Calculated properties

| Compound | Symmetry | Theory | Volume per atom [Å^3/atom] |
|---|---|---|---|
| LaAgIn5 | P4/mmm | SCAN | 26 |